First-principles data

Formula & Space group & Theory & Result \\
\hline
Ni8Co & I4/mmm & EAM (force field) & volume of the unit cell 196.7 Å³; number of atoms in the cell 18 \\
ordered NiAl0.5Ga0.5 & P4/mmm & HSE12 & cell volume (4 atoms) 47.15 Å³; volume per atom 11.79 Å³ \\
NiMg2F6 & P42/mnm & r²SCAN+U & volume of the conventional unit cell (18 atoms) 197.1 Å³ \\
MgO & Fm-3m & PBEsol & unit cell volume 74.86 Å³; number of atoms in the cell 8; volume per atom 9.358 Å³ \\